Compound; Symmetry; Theory; MLIP-predicted c-axis CTE at 300 K [10⁻⁶/K]
DyRh2In; Fm-3m; a learned potential, quasi-harmonic to first order, on a structure that the potential relaxed and DFT didn't; 10.5
orthorhombic Ni2MgLuB8; Amm2; PET-OMat, quasi-harmonic to first order, on a structure that the potential relaxed and DFT didn't; 6.3
cubic Rh7Li4P6; Im-3m; a learned potential, quasi-harmonic to first order, on a structure that the potential relaxed and DFT didn't; 8.2
rhombohedral Rh3RuAs12; R-3; a learned potential, quasi-harmonic to first order, on a structure that the potential relaxed and DFT didn't; 6.4